First-principles data

formula; space group; system; functional; result
hexagonal La6 Ni1 Te2; P-62m, hexagonal; -; r2SCAN+rVV10; density 7.00 g/cm^3
tetragonal Nb14 Ta1 Zn1; P4/mmm, tetragonal; -; r²SCAN; "orbital-resolved DOS at EF for Ta 5d (eV⁻¹ per Ta atom) 0.81; orbital-resolved DOS at EF for Nb 4d (eV⁻¹ per Nb atom) 1.03; orbital-resolved DOS at EF for Zn 3d (eV⁻¹ per Zn atom) 0.037"
tetragonal F8 Mn2 Pb1; I-42m, tetragonal; -; r2SCAN+U; "formation energy relative to the convex hull 0.0 meV per atom; density 5.25 g/cm^3; ΔEf with SOC -2.700 eV atom⁻¹"
SrCaHf2N4; P4mm; -; PET-OMAD-S (machine-learned potential); atomic volume 15.9 A^3/atom
β-(Al0.75Ga0.25)2O3/β-AlGaO3, pseudomorphic on β-Al0.75Ga1.25O3(010); -; -; a dielectric-dependent hybrid + spin-orbit coupling; "conduction band step from the first layer to the second layer -0.404 eV; computed Eg(first layer) 6.861 eV; computed Eg(second layer) 6.336 eV"
orthorhombic Au2 Br1 Cs3; Immm, orthorhombic; at 4 GPa; HSE; lowest optical phonon frequency at Γ (imaginary shown as negative) 14.12 cm-1
monoclinic N4 W2 Zr1; Cc, monoclinic; -; HSE; computed bandgap 1.27 eV
rhombohedral Fe17 Gd2 N3; R-3m, rhombohedral; -; r²SCAN; "orbital-resolved DOS at EF for Gd 5d (eV⁻¹ per Gd atom) 0.25; orbital-resolved DOS at EF for Gd 4f (eV⁻¹ per Gd atom) 0.036; orbital-resolved DOS at EF for Fe 3d (eV⁻¹ per Fe atom) 0.33; orbital-resolved DOS at EF for N 2p (eV⁻¹ per N atom) 0.26"
tetragonal Ag1 Cs1 O1; I4/mmm, tetragonal; F-on-O substitution; r2SCAN+rVV10 with HSE06 band edges; "number of unpaired electrons (q = +1) 0.00; number of unpaired electrons (q = 0) 1; number of unpaired electrons (q = -1) 0.00"
Cu2CdSnSe2S2; Fmm2; -; r2SCAN with HSE06 band edges; "p-type doping limit above the VBM 0.12 eV; n-type Fermi-level limit below the conduction band edge 0.15 eV"
orthorhombic Pd1 Si1 Zr1; Pnma, orthorhombic; at 6 GPa; r²SCAN; "d_max from Si to its first coordination shell 2.804 angstrom; relative volume variation -3.213 %"
tetragonal Ag1 Cu1 Ni8; P4/m, tetragonal; -; GGA-PBEsol; "electronic DOS in a window of about ±0.2 eV centered on the Fermi energy 1.476 states/eV per atom; spin polarisation of the electronic states near the Fermi level -74.37 %; maximum atom-resolved spin moment 0.565 μB"